Computed values

1. tetragonal Mg2ZnMnO4 (I-42m): r²SCAN+U vibrational entropy S_vib at T = 50 K 8.0 J/(mol K), vibrational entropy S_vib at T = 100 K 33.6 J/(mol K), vibrational entropy S_vib at T = 200 K 92.8 J/(mol K), vibrational entropy S_vib at T = 298 K 147.2 J/(mol K), vibrational entropy S_vib at T = 600 K 268.0 J/(mol K), vibrational entropy S_vib at T = 1000 K 364.8 J/(mol K)
2. triclinic ordered GeSe0.75S0.25 (P-1): r²SCAN+rVV10 vibrational entropy S_vib at T = 50 K 11.0 J/(mol K), vibrational entropy S_vib at T = 100 K 29.4 J/(mol K), vibrational entropy S_vib at T = 200 K 57.4 J/(mol K), vibrational entropy S_vib at T = 298 K 75.8 J/(mol K), vibrational entropy S_vib at T = 600 K 109.8 J/(mol K), vibrational entropy S_vib at T = 1000 K 135.2 J/(mol K)
3. tetragonal RhCu3Al4 (P4/mmm): r2SCAN energy above the convex hull 53 meV/atom, cohesion energy 4.38 eV atom⁻¹, DOS(E_F) 0.33 per eV per atom, band-structure Sommerfeld coefficient γ_band 6.16 mJ/(mol K²), density ρ 6.40 g/cm3
4. corundum-type Ti2O3 (R-3c): PBEsol+DMFT Sommerfeld coefficient γ 7.250 mJ/(mol K²)
5. hexagonal SrCo6As4 (P-6m2): r2SCAN energy above the convex hull 131 meV/atom, cohesion energy 4.01 eV atom⁻¹, DOS(E_F) 0.57 per eV per atom, band-structure Sommerfeld coefficient γ_band 14.7 mJ/(mol K²), density ρ 8.05 g/cm3
6. tetragonal YZrS (P4/nmm): r2SCAN energy above the convex hull 48 meV/atom, cohesion energy 5.72 eV atom⁻¹, DOS(E_F) 0.43 per eV per atom, band-structure Sommerfeld coefficient γ_band 3.06 mJ/(mol K²), density ρ 5.17 g/cm3
7. monoclinic CoMo3 (C2/m): PBEsol+DMFT Sommerfeld coefficient γ 24.548 mJ/(mol K²)
8. hexagonal Sc6Sn2Ge (P-62m): r2SCAN energy above the convex hull 10 meV/atom, cohesion energy 4.55 eV atom⁻¹, DOS(E_F) 0.40 per eV per atom, band-structure Sommerfeld coefficient γ_band 8.37 mJ/(mol K²), density ρ 4.69 g/cm3, heat of formation with spin-orbit effects included -0.712 eV atom⁻¹
9. tetragonal La5SnTe4 (I4/m): r²SCAN+rVV10 energy above the convex hull 0.0 meV/atom, cohesion energy 5.17 eV atom⁻¹, DOS(E_F) 0.54 per eV per atom, band-structure Sommerfeld coefficient γ_band 12.6 mJ/(mol K²), density ρ 6.43 g/cm3, heat of formation with spin-orbit effects included -1.705 eV atom⁻¹
10. rhombohedral AgMoBr6 (R-3): r²SCAN+U+rVV10 energy above the convex hull 89 meV/atom, DOS(E_F) 0.62 per eV per atom, band-structure Sommerfeld coefficient γ_band 11.68 mJ/(mol K²), density ρ 5.31 g/cm3
11. tetragonal Ba5OS4 (I4): r²SCAN+rVV10 vibrational entropy S_vib at T = 50 K 59 J/(mol K), vibrational entropy S_vib at T = 100 K 157 J/(mol K), vibrational entropy S_vib at T = 200 K 299 J/(mol K), vibrational entropy S_vib at T = 298 K 392 J/(mol K), vibrational entropy S_vib at T = 600 K 563 J/(mol K), vibrational entropy S_vib at T = 1000 K 689 J/(mol K)
12. tetragonal MgInSn (I4mm): r2SCAN energy above the convex hull 123 meV/atom, cohesion energy 2.46 eV atom⁻¹, DOS(E_F) 0.45 per eV per atom, band-structure Sommerfeld coefficient γ_band 3.21 mJ/(mol K²), density ρ 5.83 g/cm3, heat of formation with spin-orbit effects included -0.006 eV atom⁻¹
13. tetragonal Hf2MoCo6Al3 (P4/mmm): PBEsol+DMFT Sommerfeld coefficient γ 50.12 mJ/(mol K²)
14. hexagonal V2InC (P63/mmc): PBEsol+DMFT Sommerfeld coefficient γ 6.984 mJ/(mol K²)
15. tetragonal LiLaTiO4 (P4/nmm): r2SCAN vibrational entropy S_vib at T = 50 K 7.0 J/(mol K), vibrational entropy S_vib at T = 100 K 30.1 J/(mol K), vibrational entropy S_vib at T = 200 K 85.4 J/(mol K), vibrational entropy S_vib at T = 298 K 134.4 J/(mol K), vibrational entropy S_vib at T = 600 K 240.1 J/(mol K), vibrational entropy S_vib at T = 1000 K 324.8 J/(mol K)
16. hexagonal Y6FeBi2 (P-62m): PBEsol+DMFT Sommerfeld coefficient γ 27.081 mJ/(mol K²)
17. Ba5Sr3Au2 (Ibam): r2SCAN energy above the convex hull 18 meV/atom, cohesion energy 2.58 eV atom⁻¹, DOS(E_F) 0.79 per eV per atom, band-structure Sommerfeld coefficient γ_band 18.6 mJ/(mol K²), density ρ 4.19 g/cm3, heat of formation with spin-orbit effects included -0.343 eV atom⁻¹
18. monoclinic Bi3InMo2O12 (C2/c): r2SCAN constant-volume heat capacity at 50 K 90 J/(mol K), constant-volume heat capacity at 100 K 185 J/(mol K), constant-volume heat capacity at 200 K 297 J/(mol K), constant-volume heat capacity at 298 K 353 J/(mol K), constant-volume heat capacity at 600 K 418 J/(mol K), constant-volume heat capacity at 1000 K 437 J/(mol K)
19. monoclinic La6Pd2N (P21/c): r2SCAN energy above the convex hull 17 meV/atom, cohesion energy 4.79 eV atom⁻¹, DOS(E_F) 0.90 per eV per atom, band-structure Sommerfeld coefficient γ_band 19.08 mJ/(mol K²), density ρ 6.81 g/cm3
20. tetragonal Cu3Ag (P4/mmm): r2SCAN energy above the convex hull 80 meV/atom, cohesion energy 3.56 eV atom⁻¹, DOS(E_F) 0.28 per eV per atom, band-structure Sommerfeld coefficient γ_band 2.64 mJ/(mol K²), density ρ 9.58 g/cm3
21. monoclinic Na3La2PaS6 (C2/m): r2SCAN energy above the convex hull 39 meV/atom, cohesion energy 4.90 eV atom⁻¹, DOS(E_F) 0.50 per eV per atom, band-structure Sommerfeld coefficient γ_band 14.2 mJ/(mol K²), density ρ 4.31 g/cm3, heat of formation with spin-orbit effects included -1.965 eV atom⁻¹
22. amorphous Si at 2.285 g/cm³: r²SCAN+rVV10 (remark: a learned potential made the glass) vibrational entropy at 300 K 2.49 k_B per atom, zero-point energy (ZPE) 58.2 meV/atom
23. orthorhombic BaPdSe2 (Cmcm): r²SCAN+rVV10 constant-volume heat capacity at 50 K 45.6 J/(mol K), constant-volume heat capacity at 100 K 76.0 J/(mol K), constant-volume heat capacity at 200 K 92.4 J/(mol K), constant-volume heat capacity at 298 K 96.4 J/(mol K), constant-volume heat capacity at 600 K 98.8 J/(mol K), constant-volume heat capacity at 1000 K 99.6 J/(mol K)
24. tetragonal LaZn2Al2 (P4/nmm): r2SCAN energy above the convex hull 24 meV/atom, cohesion energy 3.29 eV atom⁻¹, DOS(E_F) 0.30 per eV per atom, band-structure Sommerfeld coefficient γ_band 3.55 mJ/(mol K²), density ρ 5.40 g/cm3